Computed values

When In<sub>2</sub>ZrF<sub>6</sub> (space group C2/m, No. 12) is calculated with AM05 (remark: doubtful), the electron band mass is 0.88 m_e.
We ran HISS on alpha′-Ag<sub>3</sub>In (space group Pm-3m, No. 221) (+0.5% uniaxial strain along [111]) and found that its calculated electronic band gap is 0.0 eV.
When manganese(II) tungstate (space group P2/c, No. 13) is calculated with r2SCAN+U, the electron m* (∥ b) is 2.0 m_e, the electron effective mass at 8° from the normal to the ab plane is 4.7 m_e and the electron effective mass in a direction tilted 8 degrees from the a axis is 12 m_e.
We ran hybrid DFT (HSE06) on nickel germanate (space group Fd-3m, No. 227) and found that its calculated smallest valence-to-conduction band separation at the same k-point is 3.88 eV.
We ran r2SCAN + SOC on conduction electrons in HgIn<sub>4</sub>P<sub>4</sub>S (space group R3m, No. 160) and found that its Seebeck coefficient α for a doping density of 1e+18/cm³ at 900 K is -326 uV/K and its Seebeck coefficient α for a doping density of 1e+19/cm³ at 900 K is -158 uV/K.
When interstitial O in calcium pyrovanadate (space group C2/m, No. 12) is calculated with r2SCAN with HSE06 band edges, the charge-state transition level (2+/+) referenced to the VBM is 1.59 eV, the charge-state transition level (2+/+) under the CBM is 3.19 eV, the charge-state transition level (+/0) referenced to the VBM is 1.64 eV, the charge-state transition level (+/0) under the CBM is 3.14 eV, the charge-state transition level (-/2-) referenced to the VBM is 2.98 eV and the charge-state transition level (-/2-) under the CBM is 1.80 eV.
When the (132) surface of Zr3GeO (space group Cmcm) is calculated with DFT (r2SCAN), the E<sub>vac</sub> − E<sub>F</sub> is 3.5 eV.
When Cs<sub>2</sub>InScS<sub>4</sub> (space group P-3m1, No. 164) (on the lattice of Rb2InScS4) is calculated with LAK, the calculated electronic band gap is 2.4 eV.
When Ir<sub>2</sub>Co<sub>3</sub>PtAl<sub>2</sub> (space group Pmmm, No. 47) (-0.5% biaxial strain in the (001) plane) is calculated with hybrid DFT (HSE06), the net magnetic moment μ is 0.9 Bohr magnetons per atom.
We ran DFT (r2SCAN) on La<sub>2</sub>Ag<sub>3</sub>AuSn<sub>4</sub> (space group P-4m2, No. 115) and found that its DOS at the Fermi level (SOC included) is 0.42 per eV per atom.
When a NbRh(0 0 1) slab (space group Pmma, No. 51) (top layer Nb, then 2 Rh) is calculated with DFT (r2SCAN), the surface relaxation Δz of the outer Nb atoms (relative to the slab center, outward positive) is -0.21 Å.
We ran r2SCAN with HSE06 band edges on the GaAs(001)/Ni<sub>2</sub>Ge interface (remark: this method failed a lab check: a barrier's change between two contacts on one III–V crystal; this method failed a lab check: a barrier's change between two nitrides or other such compounds on Si or Ge) and found that its n-type barrier height is 0.612 eV and its p-type barrier height is 0.614 eV.
When MnAl<sub>2</sub>TeO<sub>8</sub> (space group Cmmm, No. 65) (at 300 K) is calculated with r2SCAN+U, the cubic anharmonicity of the forces at classical thermal amplitudes as a percentage of the harmonic term is 11, the percent of heat-carrying phonon scattering due to four-phonon processes is 3 and the wave-like tunneling share of κ<sub>L</sub> in percent is 1.
We ran PET-OMat-S (machine-learned potential) on Rb<sub>2</sub>K<sub>2</sub>MgP<sub>2</sub> (space group R-3m, No. 166) (on the lattice of Rb2K2CdP2) and found that its elastic stiffness coefficient c<sub>44</sub> is 7.19 GPa, its ν<sub>VRH</sub> is 0.266, its aggregate compressional wave velocity V<sub>P</sub> is 3.515 km s⁻¹, its transverse acoustic velocity v<sub>T</sub> in polycrystalline form is 1.986 km s⁻¹ and its Θ<sub>D</sub> (elastic) is 193.6 K.
We ran DFT (r2SCAN) on Ta<sub>2</sub>Pd (space group P4/nmm, No. 129) and found that its orbital-resolved DOS at E<sub>F</sub> for Ta 5d (eV⁻¹ per Ta atom) is 0.84 and its orbital-resolved DOS at E<sub>F</sub> for Pd 4d (eV⁻¹ per Pd atom) is 0.24.
When Fm-3m Ag(100) on Pnma CaSc2O4(001) is calculated with r2SCAN+rVV10 (remark: this method failed a lab check: work of separation), the work of separation per unit area is 1.01 J/m².